| Crystal | Symmetry | Method | Result | lab value |
|---|---|---|---|---|
| Mg2PtO4 (magnesium platinum oxide) | Imma | r2SCAN+rVV10 | mass density 6.65 g/cm³; cohesive energy (E_coh) 5.06 eV atom⁻¹ | - |
| vacancy-ordered double perovskite Cs2PtCl6 | - | r²SCAN | mass density 4.05 g/cm³; energy relative to competing phases -200 meV atom⁻¹; cohesive energy (E_coh) 3.17 eV atom⁻¹ | density 4.197 g/cm³ |
| BaSrCa2 intermetallic | P4/mmm | r²SCAN | mass density 2.44 g/cm³; density of states at the Fermi level 1.62 per eV per atom | - |
| PdAuTe4 (palladium gold telluride) | P2/m | r2SCAN+rVV10 | mass density 8.70 g/cm³; energy relative to competing phases 3 meV atom⁻¹; cohesive energy (E_coh) 3.25 eV atom⁻¹; density of states at the Fermi level 0.49 per eV per atom | - |
| LaRhSi3 | I4mm | r²SCAN | mass density 6.01 g/cm³; energy relative to competing phases -58 meV atom⁻¹; cohesive energy (E_coh) 5.54 eV atom⁻¹; density of states at the Fermi level 0.36 per eV per atom | - |
| EuBiGeO6 | P312 | r2SCAN+rVV10 | mass density 7.48 g/cm³; energy relative to competing phases 67 meV atom⁻¹; cohesive energy (E_coh) 4.82 eV atom⁻¹ | - |
| Zn2Mn2TeO8 | C2/m | r²SCAN | mass density 5.48 g/cm³; energy relative to competing phases 105 meV atom⁻¹; cohesive energy (E_coh) 4.25 eV atom⁻¹ | - |
| LiV4O4F | I4/mmm | r²SCAN | mass density 5.02 g/cm³; cohesive energy (E_coh) 5.60 eV atom⁻¹ | - |
| Li4Sr3Ge2Sb2 | Immm | r2SCAN+rVV10 | mass density 4.21 g/cm³; energy relative to competing phases 39 meV atom⁻¹; cohesive energy (E_coh) 3.20 eV atom⁻¹ | - |
| Ca3ZnMnO6 (calcium zinc manganese oxide) | R-3c | r2SCAN+U | mass density 4.40 g/cm³; energy relative to competing phases -4 meV atom⁻¹ | - |
| Th2Pt2Sn | Cmmm | r²SCAN | mass density 13.20 g/cm³; energy relative to competing phases 69 meV atom⁻¹; cohesive energy (E_coh) 6.46 eV atom⁻¹; density of states at the Fermi level 0.61 per eV per atom | - |
| RbAu2Br7 (rubidium gold bromide) | C2 | r2SCAN+rVV10 | mass density 4.85 g/cm³; cohesive energy (E_coh) 2.39 eV atom⁻¹ | - |
| Zr3Ni2CuGa3 | P-62m | r²SCAN | mass density 7.76 g/cm³; energy relative to competing phases 25 meV atom⁻¹; cohesive energy (E_coh) 4.92 eV atom⁻¹; density of states at the Fermi level 0.38 per eV per atom | - |
| NaNiF4 (sodium nickel fluoride) | I4/mcm | r2SCAN+U | mass density 3.76 g/cm³; energy relative to competing phases 89 meV atom⁻¹ | - |
| ThPt2 intermetallic | P6/mmm | GGA-PBE | mass density 15.59 g/cm³; energy relative to competing phases 239 meV atom⁻¹; cohesive energy (E_coh) 6.78 eV atom⁻¹; density of states at the Fermi level 1.20 per eV per atom | - |
| Mg2V2O7 (magnesium vanadium oxide) | C2/m | r2SCAN+rVV10 | mass density 3.32 g/cm³; energy relative to competing phases 17 meV atom⁻¹; cohesive energy (E_coh) 5.84 eV atom⁻¹ | Mg2V2O7 (triclinic, P-1): density 3.26 g/cm³ (calculated from unit cell, X-ray) |
| Cs2Mg3Sn3O10 (cesium magnesium tin oxide) | C2/m | r²SCAN | mass density 5.17 g/cm³; cohesive energy (E_coh) 4.61 eV atom⁻¹ | - |
| LiAgPb2F6 (lithium silver lead fluoride) | P21/c | r²SCAN | mass density 7.32 g/cm³; energy relative to competing phases 35 meV atom⁻¹; cohesive energy (E_coh) 3.90 eV atom⁻¹ | - |
| RbBS8 | C2 | r²SCAN | mass density 2.27 g/cm³; energy relative to competing phases 46 meV atom⁻¹; cohesive energy (E_coh) 3.44 eV atom⁻¹ | - |
| NaMgHg2 intermetallic | Fm-3m | r²SCAN | mass density 8.42 g/cm³; energy relative to competing phases 26 meV atom⁻¹; cohesive energy (E_coh) 1.15 eV atom⁻¹; density of states at the Fermi level 0.34 per eV per atom | - |
| KMg4BiAs2 (potassium magnesium bismuth arsenide) | P4/mmm | r²SCAN | mass density 3.67 g/cm³; energy relative to competing phases 97 meV atom⁻¹; cohesive energy (E_coh) 2.60 eV atom⁻¹ | - |
| Sn3PbO8 (tin lead oxide) | Immm | GGA-PBEsol | mass density 7.545 g/cm³; mean nearest-neighbour (NN) spacing 2.078 Å; cell length a 6.530 Å; cell parameter along the b axis 6.816 Å; cell parameter along the c axis 6.837 Å; average distance between Pb and its 6 nearest neighbours 2.157 Å | - |
| BaPb3ZnF10 | I4mm | r²SCAN | mass density 7.16 g/cm³; energy relative to competing phases 7 meV atom⁻¹; cohesive energy (E_coh) 4.28 eV atom⁻¹ | - |
| Te2Cl | Cm | r2SCAN+rVV10 | mass density 5.13 g/cm³; cohesive energy (E_coh) 2.44 eV atom⁻¹ | Te2Cl (Pnma): density 5.08 g/cm³ (single crystal, X-ray) |
| Li5BiS4 (lithium bismuth sulfide) | R-3m | r2SCAN+rVV10 | mass density 3.41 g/cm³; energy relative to competing phases 22 meV atom⁻¹; cohesive energy (E_coh) 3.53 eV atom⁻¹ | - |
| PdB2S4 | I4/m | r2SCAN+rVV10 | mass density 3.76 g/cm³; cohesive energy (E_coh) 4.67 eV atom⁻¹ | - |
| TlSe-type InGaSe2 | I4/mcm | rev-vdW-DF2 | mass density 5.54 g/cm³; energy relative to competing phases 30 meV atom⁻¹; density of states at the Fermi level 0.05 per eV per atom | - |
| MgCd2S3 | Imm2 | r2SCAN+rVV10 | mass density 3.96 g/cm³; energy relative to competing phases 21 meV atom⁻¹; cohesive energy (E_coh) 3.35 eV atom⁻¹ | - |
| Na3NbSe4 (sodium niobium selenide) | Pmn21 | GGA-PBE | mass density 3.38 g/cm³; cohesive energy (E_coh) 3.56 eV atom⁻¹ | - |
| Li2Zn2O3 | C2/m | r²SCAN | mass density 3.87 g/cm³; energy relative to competing phases 96 meV atom⁻¹; cohesive energy (E_coh) 3.79 eV atom⁻¹ | - |
| SrLa3Te2 (strontium lanthanum telluride) | I4mm | GGA-PBE | mass density 6.33 g/cm³; energy relative to competing phases 111 meV atom⁻¹; cohesive energy (E_coh) 4.19 eV atom⁻¹; density of states at the Fermi level 0.95 per eV per atom | - |
| MoBe22 intermetallic | Fd-3m | r²SCAN | mass density 2.53 g/cm³; energy relative to competing phases 21 meV atom⁻¹; cohesive energy (E_coh) 3.93 eV atom⁻¹; density of states at the Fermi level 0.15 per eV per atom | density 2.485 g/cm³ (X-ray density) |